Simulation summary

Cu₂RuGa (space group P4/mmm, no. 123) was studied in r²SCAN, where its shortest Cu–Cu bond length equals 2.54 Å and its shortest Ru–Ga distance equals 2.54 Å.

Within r²SCAN, NiPdSi (space group Pnma, no. 62) is found to have a V/N of 12.4 Å³/atom.

Within r²SCAN, Sr₃BN₃ (space group P4/mmm, no. 123) is found to have an electron–LO-phonon coupling constant α_e of 1.50, an electron-polaron binding energy E_b of 74 meV, an electron polaron mass of 0.43 m₀, an α_h of 2.34, an E_b (hole polaron) of 118 meV and a m_pol (holes) of 1.8 m₀.

Sc2RhIn (space group P4/mmm) was studied in r²SCAN, where its N(E_F) equals 0.62 per eV per atom.

Within r²SCAN, Nb₆MnIn (space group Pm-3, no. 200) is found to have a 5p-projected electron count per In site in the occupied bands of 2.4 and an occupied In 5p band center relative to the Fermi level of -2.76 eV.

Within DFT-LDA, C₂Cl₄N₃P (space group Cmcm, no. 63) is found to have an average electron effective mass of 5.28 m₀.

NbSn₂S₂Se₄ (space group P3m1, no. 156) was studied in DFT-LDA, where its DOS near E_F (about ±0.2 eV) equals 0.603 states/eV per atom.

Within MACE-MPA-0 (machine-learned potential), PbZn₃SSe₃ (space group P3m1, no. 156) is found to have a C11 of 73.47 GPa, a C12 of 35.03 GPa, a C13 of 26.67 GPa, a C33 of 88.20 GPa and a C44 of -25.04 GPa.